Calculated properties

The 155Gd Mössbauer spectrum of Gd6IrI10 in P-1 was studied in r2SCAN+rVV10, where its average isomer shift relative to the SmPd3 source equals 0.48 mm/s. Within r²SCAN, the 155Gd Mössbauer effect in BaSrGdNbO6 in #2 is found to have an average isomer shift relative to the SmPd3 source of 0.44 mm/s.